[r2SCAN] Sc2Mg2N (#164) (remark: the magnetic order is undecided): magnetic moment = 0.88 μB per formula unit
[r2SCAN] Nb2VO6 (#12) (remark: another spin order may be lower): magnetic moment = 3.00 μB per formula unit
[r2SCAN] Mg3W5Ag2 (Pmma): magnetic moment = 0.00 μB per formula unit
[r2SCAN] Cu2WO6 (P21): magnetic moment = 1.00 μB per formula unit